12R-Ba4ZrRu3O12 by r²SCAN (remark: the magnetic order is undecided) -> magnetic moment 0.00 μB per formula unit
NiAuSn8 (space group C222, #21) by r²SCAN -> total magnetic moment 0.00 μB/formula unit
BaInBi (space group P3m1) by r²SCAN+rVV10 -> total magnetic moment per formula unit 0.00 μB
LaReBeB3 (space group Pbam, #55) by r²SCAN -> magnetic moment 0.00 μB/formula unit